DFT results

formula; symmetry; theory; remark; result
rhombohedral CuScO2; -; r2SCAN; -; "volume of the unit cell (hexagonal axes) 152.5 Å³; number of formula units Z 3"
β-O; R-3m; r2SCAN+D3(BJ); doubtful; "unit cell volume (hexagonal axes) 104.3 Å³; number of atoms in the cell 6"
CaRuO3; I4/mcm, No. 140; SevenNet-l3i5 (machine-learned potential); -; unit-cell volume (20 atoms) 235.9 Å³
VTaO2Se2; Cmmm, No. 65; MACE-MPA-0 (machine-learned potential); -; volume of the conventional unit cell (12 atoms) 204.0 Å³
hcp Cu; P63/mmc; PET-OMAD-S (machine-learned potential); -; volume of the conventional unit cell (2 atoms) 22.67 Å³
NiSi; Pmmn, No. 59; PBEsol; -; "unit cell volume 45.20 Å³; number of atoms in the cell 4; volume per atom 11.30 Å³"
Zn3HgSe4; Cm, No. 8; Stillinger-Weber (force field); -; "unit cell volume 384.0 Å³; number of formula units Z 2"
Os2S5; C2/m, No. 12; HSE06; -; "conventional cell volume 283.7 Å³; number of atoms in the cell 14"
HfPt3Zn2; P4/mmm, No. 123; r2SCAN; doubtful: it relaxed to a cell whose proportions differ from the given one's by over 8%; unit cell volume (6 atoms) 92.62 Å³
HfZr3In4N8; I4mm; PBEsol; -; "cell volume 390.3 Å³; number of formula units Z 2; volume per atom 12.20 Å³"
RbGaTe2; Ama2, No. 40; HSE06; -; "unit cell volume 727.9 Å³; number of formula units Z 4"
Nb2Te3; C2/m, No. 12; PBEsol; -; unit cell volume (Z = 4) 473.7 Å³